First-principles data

## SrMg2Y (P4/mmm)
r2SCAN+SOC results
cell volume (4 atoms): 127.8 Å³
volume per atom: 31.95 Å³

## TiNbAgAl5 (P4/mmm)
r2SCAN+rVV10 results
volume of the unit cell: 129.0 Å³
number of atoms in the cell: 8

## CsCl-type SrTe (Pm-3m)
DFT-r2SCAN results
unit cell volume (2 atoms): 67.97 Å³

## BaFBr (Pnma)
r2SCAN+D3(BJ) results
unit cell volume (12 atoms): 370.1 Å³
volume per atom: 30.84 Å³

## ZrPdSi (P6_3mc)
PET-OMat-S (machine-learned potential) results
unit cell volume (Z = 2): 102.9 Å³

## NaCl-type PrAs
DFT-r2SCAN results
unit cell volume (Z = 4): 225.9 Å³

## MoCo2Al (Fm-3m)
MACE-MPA-0 (machine-learned potential) results
volume of the conventional unit cell (16 atoms): 199.9 Å³

## Ta5Nb2MoC8 (Pm)
PET-OMAD-S (machine-learned potential) results
unit cell volume: 178.6 Å³
number of atoms in the cell: 16

## LaPd2Au (P4/mmm)
vdW-DF3-opt1 results
unit cell volume (Z = 1): 76.54 Å³

## KAl2NbO6 (C2/m)
vdW-DF3-opt1 results
unit cell volume (40 atoms): 466.1 Å³

## normal spinel Mg2TiO4
SCAN+rVV10 results
conventional cell volume: 580.8 Å³
number of atoms in the cell: 56
volume per atom: 10.37 Å³

## VReSi4 (Cmmm)
DFT-r2SCAN results
cell volume: 152.0 Å³
number of atoms in the cell: 12